Crystal; Symmetry; Functional; Remark; Result
TiTaIr2; P4/mmm; r2SCAN; the magnetic order is undecided; magnetic moment 0.00 μB/formula unit
NaTbSe2; R-3m; WC; other calculations of this phase find no net moment; net moment 6.0 μB per formula unit
FeNiHf2O6; R3; vdW-DF-C09; another spin order may be lower; total spin moment 6.0 μB/formula unit
SrRu2B2; I4/mmm; r2SCAN; -; magnetic moment per formula unit 0.00 μB
CeCoSn2; P21/m; r2SCAN; -; net moment 0.00 μB/formula unit
MgCo3Cr8O16; P-4m2; PBE+U; another spin order may be lower; net magnetic moment per formula unit 15.01 μB
Ru2VGe; Fm-3m; PBEsol; -; magnetic moment 0.00 μB/formula unit
Rb2LiNiCl6; P-3m1; r2SCAN+U+rVV10; -; total spin moment 1.0 μB per formula unit
Al3SiCN3; Pmn21; r2SCAN+D4; -; magnetic moment per formula unit 0.00 μB
Na3Cr(CO3)(PO4); P21/m; r2SCAN+U; -; net moment 0.00 μB/formula unit
RbFeF6; R-3m; B3LYP; another spin order may be lower; magnetic moment 3.00 μB per formula unit
SnSb6; R-3m; r2SCAN+rVV10; -; total magnetic moment 0.00 μB per formula unit
MnFeCoNi; I-4m2; HSE06; another spin order may be lower; net magnetic moment 9.05 μB per formula unit
BaCaMn2O5; P4/mmm; r2SCAN; not the ground state; total spin moment 8.00 μB per formula unit
ScMn3P3; R3m; r2SCAN+rVV10; -; magnetic moment per formula unit 0.00 μB
hexagonal YMnO3; P63cm; optB86b-vdW; -; magnetic moment per formula unit 1.33 μB